According to r2SCAN meta-GGA, Au<sub>3</sub>PTe<sub>2</sub>S<sub>2</sub> [Pmn2<sub>1</sub>, orthorhombic] (treated as non-magnetic) has a density of 7.33 g/cm³ and a cohesive energy of 2.98 eV/atom.

According to r2SCAN+rVV10, RbAgPuS<sub>3</sub> [Cmcm, orthorhombic] has a sizes of spin moments (with spin-orbit coupling, Pu) of 3.90 μB.